DFT results

Formula & Space group & System & Method & Remark & Result \\
\hline
monoclinic Pt5Al & C2/m, no. 12 & - & r²SCAN & - & Fermi-level density of states 0.82 per eV per atom \\
IrCo5Ni & Cmmm & +3% biaxial strain in the (100) plane & r²SCAN & doubtful & atomic volume 11.6 Å³/atom \\
2H-WS2 & P63/mmc, no. 194 & Cl_S-N_S pair & HSE & - & complex binding energy for Fermi level at the valence band maximum (isolated defects minus complex) 0.56 eV; complex binding energy for Fermi level in the middle of the gap (isolated defects minus complex) 0.78 eV; complex binding energy for Fermi level at the conduction band minimum (isolated defects minus complex) 0.38 eV; complex binding energy for neutral pair from neutral constituents (isolated defects minus complex) 1.67 eV \\
orthorhombic La2Ru3Sn5 & Ibam, no. 72 & Mössbauer hyperfine parameters of 99Ru & r²SCAN & - & average isomer shift relative to Ru metal -0.59 mm/s \\
orthorhombic Sr2Sc2CuAgTe6 & Amm2, no. 38 & - & GGA-PBEsol & - & ΔEf -1.11 eV/atom \\
tetragonal SrIn2Bi & P4/mmm, no. 123 & - & r²SCAN+rVV10 & - & ΔEf -0.49 eV/atom \\
monoclinic NiP2 & - & - & r²SCAN shifted to the HSE06 gap & - & long-wavelength limit of the optical refractive index n∞ 3.98; clamped-ion dielectric permittivity ε(∞) 15.8; RI at 589 nm 4.30; Δn (long-wavelength limit) 0.481; optical anisotropy Δn (589 nm) 0.717; energy at which direct absorption first reaches 1 per micrometre 1.50 eV \\
rhombohedral Li2CaMgCl6 & R3, no. 146 & Cu_Ca defect, 1 in 4 & r²SCAN+rVV10 & doubtful: the run may have ended in a false, metastable or unconverged electronic or spin state & ΔE_sub 6.75 eV \\
B5P3Sb2 & R3m & - & PET-MAD-S 1.6 (machine-learned potential) & - & atomic volume 14.2 Å³/atom \\
tetragonal ZrPd2Au & I4/mmm, no. 139 & (100)-oriented surface, 6.0 Å film & PBEsol+DMFT & - & largest local d moment surviving at long times in the paramagnet 0.012 μB; instantaneous d-shell moment (maximum over sites) 0.739 μB; m*/m_band 1.009 \\
tetragonal MgHgTe2 & I-42d, no. 122 & Li_Mg defect, in the growth that favours it most & r²SCAN+rVV10 with HSE06 band edges & - & E_form at the VBM (q = +1) 0.66 eV; E_form at the VBM (q = -1) 1.07 eV \\
Na2CaCl4 & C2/m & - & HSE & - & minimum optical phonon frequency ω_min at the Γ point (imaginary modes negative) 54.41 cm-1 \\